First-principles data

Sc2Si (space group No. 140); PBEsol; unit cell volume 236.8 Å³; number of atoms in the cell 12
Cr2V5Ti (space group No. 139); r2SCAN; volume of the conventional unit cell (16 atoms) 209.4 Å³
beryllium dichloride (space group No. 225); rev-vdW-DF2; unit cell volume (Z = 4) 211.9 Å³
gallium orthovanadate (space group No. 65); PBE; volume of the conventional unit cell (Z = 2) 122.4 Å³
La2Be3P4 (space group No. 187); PET-OMAD-S (machine-learned potential); unit cell volume 195.5 Å³; number of atoms in the cell 9; volume per atom 21.73 Å³
indium monoantimonide; PW91; conventional cell volume (8 atoms) 287.8 Å³
V2LiO5 (space group No. 36); r²SCAN+U+rVV10; conventional cell volume 394.2 Å³; number of formula units Z 4
NbTaC2 (space group No. 174); PBEsol; unit cell volume 143.2 Å³; number of atoms in the cell 12
Sn6CO (space group P312); PBEsol; unit-cell volume 170.2 Å³; number of atoms in the cell 8
Al8RuFe3Ti4 (space group No. 215); vdW-DF2; volume of the unit cell (16 atoms) 229.5 Å³; volume per atom 14.34 Å³
Se (space group C2); PBEsol; volume of the unit cell (6 atoms) 144.3 Å³
Ni5Pt4Mn4 (space group No. 87); r2SCAN (remark: not the ground state); unit-cell volume 342.9 Å³; number of atoms in the cell 26